Computed values

We ran r²SCAN on Hf2Ti3Si4 (P21/c) and found that its unit-cell volume is 286.2 Å³ and its number of atoms in the cell is 18.
When Au₃KNa₂PSb (R3m) is calculated with PBEsol, the conventional cell volume (hexagonal axes, Z = 3) is 583.1 Å³.
When antifluorite lithium telluride (Fm-3m) is calculated with optB86b-vdW, the volume of the conventional unit cell (Z = 4) is 273.7 Å³.
When YbFe2O4 (R-3m) is calculated with PBEsol, the cell volume (hexagonal axes) is 250.1 Å³, the number of formula units Z is 3 and the volume per atom is 11.91 Å³.
We ran r2SCAN+U on FeO₂₄P₆U₃ (R3) and found that its unit cell volume (hexagonal axes) is 1639 Å³, its number of formula units Z is 3 and its volume per atom is 16.07 Å³.
We ran OFR2 on Li4ZrS4 (I-42m) (remark: doubtful: the cell isn't fully relaxed) and found that its unit cell volume is 383.1 Å³, its number of atoms in the cell is 18 and its volume per atom is 21.29 Å³.
When AlCo₃Mo₂ (Cmmm) is calculated with PET-OMat-S (machine-learned potential), the cell volume V is 150.7 Å³, the number of atoms in the cell is 12 and the volume per atom is 12.56 Å³.
When Ba2MnWO6 (I4/mmm) is calculated with r²SCAN (remark: not the ground state), the cell volume V is 276.3 Å³ and the number of formula units Z is 2.
When ordered Ta₀.₇₅Nb₀.₂₅Ru (Pmmm) is calculated with r²SCAN, the volume of the unit cell is 126.9 Å³ and the number of atoms in the cell is 8.
We ran PBEsol on ordered ScGa₀.₅Al₁.₅ (Pmm2) and found that its volume of the conventional unit cell is 105.9 Å³ and its number of atoms in the cell is 6.
When Bi₄SSeTe₄ (Cm) is calculated with r2SCAN+D3(BJ), the unit cell volume is 650.4 Å³ and the number of atoms in the cell is 20.
When BaAl2ZrO6 (P4/mmm) is calculated with PBEsol, the unit cell volume (Z = 1) is 103.9 Å³.
We ran WC on AlSn (P6₃/mmc) and found that its cell volume (Z = 2) is 113.0 Å³.
We ran PET-OMat-S (machine-learned potential) on IrPZr₂ (P2₁/m) and found that its conventional cell volume (8 atoms) is 145.8 Å³.
We ran PBE on Au₃BiIn₂ (C2/m) and found that its volume of the unit cell (12 atoms) is 283.5 Å³.
We ran PET-OMat-S (machine-learned potential) on CuMgSb₂ (P4/nmm) and found that its conventional cell volume is 175.6 Å³ and its number of formula units Z is 2.
When V6Au4Al2C3 (R-3m) is calculated with r²SCAN, the cell volume (hexagonal axes, Z = 3) is 592.2 Å³.
We ran optPBE-vdW on Hf₂Nb₂Zn (I4/mmm) and found that its unit cell volume is 190.3 Å³ and its number of atoms in the cell is 10.
We ran HSE06 on KCu4P3 (R-3m) and found that its conventional cell volume (hexagonal axes) is 423.3 Å³ and its number of atoms in the cell is 24.
When Cd₂MgSn (P4/mmm) is calculated with r²SCAN, the conventional cell volume (4 atoms) is 90.38 Å³.
When HfRh (Pmma) is calculated with PET-OMAD-S (machine-learned potential) (remark: doubtful: it relaxed to a cell whose proportions differ from the given one's by over 8%), the unit cell volume is 202.5 Å³, the number of formula units Z is 6 and the volume per atom is 16.88 Å³.
We ran r2SCAN0 on rock-salt sodium fluoride and found that its volume of the unit cell is 95.12 Å³, its number of formula units Z is 4 and its volume per atom is 11.89 Å³.
We ran PBEsol on CdMgO₆Sn₂ (R3) and found that its unit cell volume (hexagonal axes) is 363.0 Å³ and its number of atoms in the cell is 30.
When Hf₂SSe₅Sn (P3m1) is calculated with HSE06+D3(BJ), the volume of the unit cell (Z = 1) is 212.9 Å³.